Computed values

Al in Fm-3m, (001) surface, 8.1 Å film | r2SCAN meta-GGA | work function 4.46 eV; vs experiment: work function 4.41 eV (fcc, (001) face)
wurtzite ZnS in P63mc | GW (G₀W₀@PBEsol) | theoretical band gap 3.42 eV; vs experiment: band gap 3.91 eV (2H, 2 K, gap at Gamma)